Computed values

Crystal, Space group, Functional, Remark, Result
BaCu5AgP2, P4/mmm, r2SCAN+rVV10, -, net magnetic moment μ 0.00 μB/atom
AgCuSn2, P3m1, PBE, doubtful, mean Fermi velocity ⟨v_F⟩ 9.321 10⁵ m/s
BaHg2CoO5, I4/mcm, r2SCAN, -, atomic volume 14.3 Å³ per atom
CaS, F-43m, r2SCAN+rVV10, -, net magnetic moment μ 0.00 μB/atom